Simulation summary

CdLi2I4 [I-42m] by PET-OMat-S (machine-learned potential) -> lowest q = 0 optical phonon frequency ν_opt (minus sign if imaginary) 37.86 cm^-1
Ta2CO [P-3m1] by SevenNet-l3i5 (machine-learned potential) -> lowest q = 0 optical phonon frequency ν_opt (minus sign if imaginary) 59.99 cm^-1
MgCdTe2 [P-4m2], +1.5% biaxial strain in the (001) plane by DFT (PBEsol) -> lowest q = 0 optical phonon frequency ν_opt (minus sign if imaginary) 42.48 cm^-1, orientation-averaged phonon thermal conductivity at 300 K 5.371 W/(m K), 300 K lattice thermal conductivity (LTC) transverse to the c axis 5.582 W/(m K), phonon thermal conductivity along the c-axis at 300 K 4.949 W/(m K), mean κ_lat of the monoisotopic crystal at T = 300 K 5.480 W/(m K)
Pd4Se [P-42_1c], +3.6% uniaxial strain along [001] by DFT (PBEsol) -> lowest q = 0 optical phonon frequency ν_opt (minus sign if imaginary) 69.10 cm^-1
B3N2As [I-4m2] by DFT (r2SCAN) -> lowest q = 0 optical phonon frequency ν_opt (minus sign if imaginary) 274.2 cm^-1, orientation-averaged phonon thermal conductivity at 300 K 97.36 W/(m K), 300 K lattice thermal conductivity (LTC) transverse to the c axis 115.5 W/(m K), mean κ_lat of the monoisotopic crystal at T = 300 K 101.0 W/(m K)
alpha-PbO2, +3.6% shear strain between [001] and [100] by GAM -> lowest q = 0 optical phonon frequency ν_opt (minus sign if imaginary) 77.99 cm^-1
1T-NbSe2, at 2 GPa by DFT (LDA) -> lowest q = 0 optical phonon frequency ν_opt (minus sign if imaginary) 156.7 cm^-1
K4IClBr2 [I-4] by DFT (PBEsol) -> lowest q = 0 optical phonon frequency ν_opt (minus sign if imaginary) 32.07 cm^-1, ε∞ (isotropic average) 2.121, zero-frequency electronic refractive index (directional average) 1.456, signed birefringence (nε − nω) -0.003